Within PET-MAD-S 1.6 (machine-learned potential), monoclinic ordered Ge1.5Si1.5N4 [Pm] is found to have a conventional cell volume (14 atoms) of 158.6 Å³.

cubic CaO2 [Pa-3] was studied in hybrid DFT (HSE06), where its cell volume equals 159.1 Å³, its number of formula units Z equals 4 and its volume per atom equals 13.26 Å³.

hexagonal Ag2YMg [P63/mmc] was studied in DFT (PBEsol), where its unit cell volume (8 atoms) equals 168.9 Å³ and its volume per atom equals 21.11 Å³.

CaMoF6 [P21/c] was studied in r²SCAN+U, where its volume of the conventional unit cell (Z = 2) equals 280.6 Å³ and its volume per atom equals 17.54 Å³.

SrSc2SnO6 [R3] was studied in MACE-MPA-0 (machine-learned potential), where its cell volume (hexagonal axes, Z = 3) equals 394.9 Å³ and its volume per atom equals 13.16 Å³.

Within r²SCAN+U, monoclinic GaFe7Mn2Ba2O16 [Pc] is found to have a cell volume V (56 atoms) of 709.5 Å³.

monoclinic HgCd2S2Se [Cm] was studied in DFT (r2SCAN), where its conventional cell volume equals 320.5 Å³ and its number of atoms in the cell equals 12.

monoclinic HfCu2Te3 [P21/m] was studied in optPBE-vdW, where its cell volume (Z = 2) equals 324.8 Å³ and its volume per atom equals 27.07 Å³.

tetragonal Cu3AsO4 [I-42m] was studied in DFT (r2SCAN), where its conventional cell volume (16 atoms) equals 191.5 Å³.

Within DFT (PBEsol), InBPAs [Pmm2] is found to have a unit-cell volume (4 atoms) of 74.90 Å³.

Within hybrid DFT (HSE06), tetragonal Ga2CuO4 [P4122] is found to have a unit-cell volume (Z = 4) of 286.4 Å³.

Within r²SCAN+rVV10, cubic In2PtI6 [Fm-3m] is found to have a cell volume V (36 atoms) of 1308 Å³.

Within SevenNet-l3i5 (machine-learned potential), triclinic BiScSe3 [P-1] is found to have a conventional cell volume of 581.0 Å³, a number of formula units Z of 4 and a volume per atom of 29.05 Å³.

orthorhombic GaCo2Zr6 [Immm] was studied in DFT (r2SCAN), where its unit cell volume equals 703.8 Å³ and its number of atoms in the cell equals 36.

Within PET-OMat-S (machine-learned potential), monoclinic Ga2InBAs2P2 [Cm] is found to have a volume of the unit cell of 335.7 Å³ and a number of formula units Z of 2.

Sc3AuIn2 [P4/mmm] was studied in DFT (PBEsol), where its unit cell volume equals 124.8 Å³, its number of formula units Z equals 1 and its volume per atom equals 20.80 Å³.

trigonal InCaGeH [P3m1] was studied in DFT-LDA, where its cell volume (4 atoms) equals 75.47 Å³.

tetragonal BiZr2Sc2Sb [I4mm] was studied in DFT (r2SCAN), where its conventional cell volume equals 284.0 Å³ and its number of formula units Z equals 2.

Within DFT (PBE), hexagonal HfSi2 [P6422] is found to have a unit cell volume of 146.1 Å³ and a number of formula units Z of 3.

D022 Al3Ti [I4/mmm] was studied in vdW-DF3-opt2, where its conventional cell volume (8 atoms) equals 125.8 Å³.

rhombohedral KIO3 [R3m] was studied in SCAN+rVV10, where its volume of the unit cell (hexagonal axes, 15 atoms) equals 252.4 Å³ and its volume per atom equals 16.83 Å³.

C18H14O2Se2 [P-1] was studied in HSE06+D3, where its unit-cell volume (36 atoms) equals 395.3 Å³.

orthorhombic K6Te2Se [Immm] was studied in r²SCAN+rVV10, where its conventional cell volume (18 atoms) equals 755.3 Å³ and its volume per atom equals 41.96 Å³.

Within DFT (PBEsol), cubic CoMnVSi [F-43m] is found to have a cell volume (16 atoms) of 174.2 Å³ and a volume per atom of 10.89 Å³.